DFT results

## Sc2AlCrO6 in R3
r2SCAN+U and HSE06 results
effective e33 along the optimum direction: 1.84 C m⁻²
largest longitudinal piezoelectric charge coefficient: 8.0 pC/N
largest shear piezoelectric strain coefficient: 7.4 pC/N
unsigned hydrostatic piezo coefficient dh: 5.7 pC/N
maximum longitudinal piezoelectric voltage coefficient: 54.0 mV m/N
largest electromechanical coupling k_t²: 8.7 %

## Pb2Se5 in P1
r2SCAN+rVV10 and r2SCAN results
effective e33 along the optimum direction: 2.52 C m⁻²
largest longitudinal piezoelectric charge coefficient: 47.5 pC/N
largest shear piezoelectric strain coefficient: 55.1 pC/N
unsigned hydrostatic piezo coefficient dh: 54.0 pC/N
maximum longitudinal piezoelectric voltage coefficient: 78.8 mV m/N
largest electromechanical coupling k_t²: 19.8 %

## InAlS3 in Cmc2_1
r2SCAN+rVV10 and r2SCAN results
effective e33 along the optimum direction: 0.34 C m⁻²
unsigned hydrostatic piezo coefficient dh: 0.9 pC/N
largest electromechanical coupling k_t²: 0.9 %
maximum effective transverse piezoelectric coefficient e31,f: 0.21 C m⁻²
highest piezoelectric harvester figure of merit: 0.47 GPa

## Mg3WN4 in Pmn2_1
r²SCAN results
effective e33 along the optimum direction: 1.32 C m⁻²
largest longitudinal piezoelectric charge coefficient: 14.3 pC/N
largest shear piezoelectric strain coefficient: 15.9 pC/N
unsigned hydrostatic piezo coefficient dh: 3.4 pC/N
maximum longitudinal piezoelectric voltage coefficient: 127 mV m/N
largest electromechanical coupling k_t²: 10.9 %

## LaGaSe2 in Pm
r2SCAN+rVV10 and r2SCAN results
effective e33 along the optimum direction: 0.55 C m⁻²
largest longitudinal piezoelectric charge coefficient: 7.9 pC/N
largest shear piezoelectric strain coefficient: 15.3 pC/N
unsigned hydrostatic piezo coefficient dh: 0.2 pC/N
maximum longitudinal piezoelectric voltage coefficient: 46.8 mV m/N
largest electromechanical coupling k_t²: 1.2 %

## ordered MgSn0.5Ge0.5N2 in Pmn2_1
r²SCAN results
effective e33 along the optimum direction: 1.28 C m⁻²
largest longitudinal piezoelectric charge coefficient: 7.0 pC/N
largest shear piezoelectric strain coefficient: 9.5 pC/N
unsigned hydrostatic piezo coefficient dh: 0.7 pC/N
maximum longitudinal piezoelectric voltage coefficient: 69.5 mV m/N
largest electromechanical coupling k_t²: 6.7 %

## BeAl2SiN4 in I-42m
r²SCAN results
effective e33 along the optimum direction: 0.23 C m⁻²
largest longitudinal piezoelectric charge coefficient: 0.6 pC/N
largest shear piezoelectric strain coefficient: 1.0 pC/N
unsigned hydrostatic piezo coefficient dh: 0.0 pC/N
maximum longitudinal piezoelectric voltage coefficient: 7.2 mV m/N
largest electromechanical coupling k_t²: 0.1 %

## ZnBeSi2N4 in I-4
r²SCAN results
effective e33 along the optimum direction: 0.19 C m⁻²
largest longitudinal piezoelectric charge coefficient: 0.5 pC/N
largest shear piezoelectric strain coefficient: 1.0 pC/N
unsigned hydrostatic piezo coefficient dh: 0.0 pC/N
maximum longitudinal piezoelectric voltage coefficient: 6.9 mV m/N
largest electromechanical coupling k_t²: 0.1 %

## CaLaFeWO6 in P1
r2SCAN+U and HSE06 results
effective e33 along the optimum direction: 0.24 C m⁻²
largest longitudinal piezoelectric charge coefficient: 2.7 pC/N
largest shear piezoelectric strain coefficient: 4.8 pC/N
unsigned hydrostatic piezo coefficient dh: 1.0 pC/N
maximum longitudinal piezoelectric voltage coefficient: 11.9 mV m/N
largest electromechanical coupling k_t²: 0.1 %

## SbB2O4F in P3_2
r²SCAN results
effective e33 along the optimum direction: 1.22 C m⁻²
largest longitudinal piezoelectric charge coefficient: 9.6 pC/N
largest shear piezoelectric strain coefficient: 17.1 pC/N
unsigned hydrostatic piezo coefficient dh: 7.7 pC/N
maximum longitudinal piezoelectric voltage coefficient: 66.2 mV m/N
largest electromechanical coupling k_t²: 6.6 %

## ZnMnGa4S8 in C2
r2SCAN and HSE06 results
effective e33 along the optimum direction: 0.14 C m⁻²
largest longitudinal piezoelectric charge coefficient: 1.8 pC/N
largest shear piezoelectric strain coefficient: 4.5 pC/N
unsigned hydrostatic piezo coefficient dh: 0.0 pC/N
maximum longitudinal piezoelectric voltage coefficient: 24.7 mV m/N
largest electromechanical coupling k_t²: 0.3 %

## Rb2SnO2 in P2_12_12_1
r²SCAN results
effective e33 along the optimum direction: 0.08 C m⁻²
largest longitudinal piezoelectric charge coefficient: 3.5 pC/N
largest shear piezoelectric strain coefficient: 9.3 pC/N
unsigned hydrostatic piezo coefficient dh: 0.0 pC/N
maximum longitudinal piezoelectric voltage coefficient: 46.3 mV m/N
largest electromechanical coupling k_t²: 0.2 %